First-principles data

| Crystal | Space group | Functional | Result |
|---|---|---|---|
| NiPd5 | R32 | MEAM (force field) | unit cell volume (hexagonal axes, Z = 3) 256.8 Å³ |
| tetragonal InTe2Tl | I4/mcm | HSE06+D3 | unit cell volume (16 atoms) 491.4 Å³ |
| B4MnNb2SiV5 | Imm2 | r²SCAN | unit cell volume 295.6 Å³; number of formula units Z 2 |
| Ca4O5S3Sn2 | Pm | GGA-PBEsol | unit cell volume (14 atoms) 241.2 Å³ |
| B4FeMnMo4 | P4/m | SevenNet-0 (machine-learned potential) | unit cell volume 105.3 Å³; number of formula units Z 1 |
| Sr2SiS4 | P21/m | r²SCANh | unit cell volume (Z = 2) 343.8 Å³ |
| GdPd3 | Pm-3m | HSEsol | unit cell volume (Z = 1) 67.52 Å³; volume per atom 16.88 Å³ |
| BaPbHf2O6 | Fm-3m | r²SCAN | unit cell volume (Z = 4) 573.8 Å³ |
| HgMgSeTe | R3m | vdW-DF-cx | unit cell volume (hexagonal axes) 378.9 Å³; number of atoms in the cell 12 |
| N2TiZr | C2/m | r²SCAN | unit cell volume 87.38 Å³; number of formula units Z 2 |
| Cu2FePt3 | P4/mmm | HSE12s | unit cell volume 82.72 Å³; number of atoms in the cell 6 |
| F8Li2SrTh | I-4 | r²SCAN | unit cell volume 324.5 Å³; number of formula units Z 2 |